Computed values

Ag2CdGeS4 (space group I-4) was studied in DFT-LDA, where its cell volume V (Z = 2) equals 347.8 Å³. Within GGA-PBEsol, Ni2MgGe (space group Fm-3m) is found to have a volume of the unit cell (Z = 4) of 198.4 Å³. In4BiSb3 (space group I4mm) was studied in rVV10, where its cell volume equals 493.3 Å³, its number of atoms in the cell equals 16 and its volume per atom equals 30.83 Å³. Within r2SCAN+rVV10, Cs5InTe4 (space group P-42m) is found to have a conventional cell volume (10 atoms) of 675.6 Å³ and a volume per atom of 67.56 Å³. CdSnAsP (space group Cc) was studied in r2SCAN meta-GGA, where its unit cell volume (Z = 4) equals 429.8 Å³. Within DFT-LDA, ZrIrRhNi (space group Pmmm) is found to have a cell volume V (Z = 1) of 56.33 Å³. LaCu2Ga (space group R-3m) was studied in GGA-PBEsol, where its cell volume (hexagonal axes) equals 226.4 Å³, its number of formula units Z equals 3 and its volume per atom equals 18.87 Å³. Within r2SCAN meta-GGA, Ba5SrO2(CO4)2 (space group C2) is found to have a unit cell volume (36 atoms) of 553.0 Å³ and a volume per atom of 15.36 Å³.